First-principles data

HfZr5N4 (space group C2/m, monoclinic) was studied in r²SCAN, where its electric field gradient (EFG) V_zz at hafnium nuclei equals -9.39 ×10²¹ V/m², its Hf-site field-gradient asymmetry parameter equals 0.17, its unsigned quadrupole coupling constant (QCC) of Hf equals 765 MHz and its maximum hafnium nuclear quadrupole resonance (NQR) frequency equals 163 MHz.